Computed values

indium vanadium oxide (InVO2) in R-3m, No. 166, +4.5% shear strain between [0001] and [1-100] by HSE => magnetic moment per atom 0.5 μ_B/atom
NaBiPaS4 in Imma by r2SCAN+rVV10 => magnetic moment per atom 0.0 μ_B/atom
barium tungsten oxide (BaW2O6) in C2/m, No. 12 by r2SCAN+U (remark: the magnetic order is undecided) => magnetic moment per atom 0.2 μ_B/atom
CeFeCo intermetallic in Imma, No. 74 by r²SCAN => magnetic moment per atom 0.7 μ_B/atom
dhcp Co in P63/mmc by DFT-LDA => magnetic moment per atom 1.6 μ_B/atom [observed: Co (close-packed): saturation moment per atom 1.7 μB]
RuBe2 intermetallic in P6_3/mmc, No. 194 by r²SCAN (remark: the magnetic order is undecided) => magnetic moment per atom 0.1 μ_B/atom
C14H6Cl2CuN2O8 in P-1, No. 2 by r2SCAN+rVV10 => magnetic moment per atom 0.0 μ_B/atom
iron aluminum oxide (FeAlO3) in R3c, No. 161 by r²SCAN => magnetic moment per atom 0.0 μ_B/atom [observed: FeAlO3 (orthorhombic, Pna21): saturation moment per atom 0.08 μB (powder, approximate, spontaneous magnetization per Fe)]